Computed values

Calculations on Re2BC (P-3m1) with GGA-PBEsol yield a conventional cell volume (8 atoms) of 80.72 Å³.
Calculations on MgZn4Se5 (#82) with GGA-PBEsol yield a conventional cell volume of 461.6 Å³, a number of atoms in the cell of 20 and a volume per atom of 23.08 Å³.
Calculations on calcium ruthenium trioxide (#62) with r²SCAN yield a conventional cell volume (Z = 4) of 226.6 Å³.
With MACE-MPA-0+D3(BJ) (machine-learned potential), we obtain for Hg3S2Se (#156) a conventional cell volume (6 atoms) of 163.5 Å³ and a volume per atom of 27.25 Å³.
Calculations on BaAl2ZrO6 (#121) with rigid-ion Morse (force field) yield a conventional cell volume (Z = 2) of 216.6 Å³.
With r²SCAN, we obtain for MgZr2Ni9 (#123) a conventional cell volume of 149.3 Å³, a number of atoms in the cell of 12 and a volume per atom of 12.44 Å³.
With MACE-MPA-0 (machine-learned potential), we obtain for BeCoNiGe (#216) a conventional cell volume of 167.4 Å³, a number of atoms in the cell of 16 and a volume per atom of 10.46 Å³.
With PET-OMat-S (machine-learned potential), we obtain for InGaNAs (Pm) a conventional cell volume (8 atoms) of 157.8 Å³.